DFT results

[r²SCAN] hexagonal K3Sb: volume of the unit cell = 344.4 Å³, number of formula units Z = 2
[rVV10] ZnSn3O4 (Amm2, no. 38): volume of the conventional unit cell = 295.0 Å³, number of formula units Z = 2, volume per atom = 18.44 Å³
[r2SCAN+D4] W6PoSe6S5 (P31m, no. 157): cell volume = 368.1 Å³, number of atoms in the cell = 18, volume per atom = 20.45 Å³
[r2SCAN+rVV10] MgZn5Se3Te3 (P3m1): unit-cell volume = 311.9 Å³, number of formula units Z = 1